Simulation summary

Within r2SCAN, SrLa5 intermetallic (P4/mmm, no. 123) is found to have a cell volume V (Z = 1) of 247.4 Å³.
YTe7S16 (R-3m, no. 166) was studied in HSE06+D3, where its cell volume V (hexagonal axes) equals 1673 Å³ and its number of atoms in the cell equals 72.
Tl2Au3Se2Br (C2/m, no. 12) was studied in r2SCAN+rVV10, where its cell volume V equals 457.6 Å³, its number of atoms in the cell equals 16 and its volume per atom equals 28.60 Å³.
Within r2SCAN, rock-salt GaP (Fm-3m) is found to have a cell volume V of 134.0 Å³ and a number of atoms in the cell of 8.
InBC (P-6m2, no. 187) was studied in r2SCAN, where its cell volume V equals 36.92 Å³ and its number of formula units Z equals 1.
Within PBEsol, zinc indium selenide (Zn5In2Se8) (I-4m2, no. 119) is found to have a cell volume V of 729.0 Å³ and a number of formula units Z of 2.
Within HSE06, strontium indium nitride (Sr3In2N4) (Pnna, no. 52) is found to have a cell volume V (36 atoms) of 657.0 Å³.
Within HSE06, Sb2Ga2PAs3 (Pmm2) is found to have a cell volume V of 217.0 Å³, a number of formula units Z of 1 and a volume per atom of 27.12 Å³.
potassium aluminum telluride (KAlTe2) (I-42d, no. 122) was studied in r2SCAN+rVV10, where its cell volume V equals 562.7 Å³ and its number of formula units Z equals 4.
Sr3MnAsF5 (P4/nmm, no. 129) was studied in r2SCAN+U, where its cell volume V (Z = 2) equals 353.4 Å³.
BaCaHfZrO6 (I-4, no. 82) was studied in MACE-MPA-0 (machine-learned potential), where its cell volume V equals 284.6 Å³ and its number of atoms in the cell equals 20.
strontium praseodymium manganese oxide (Sr3PrMn4O12) (Amm2, no. 38) was studied in PBE+U, where its cell volume V equals 469.6 Å³ and its number of atoms in the cell equals 40.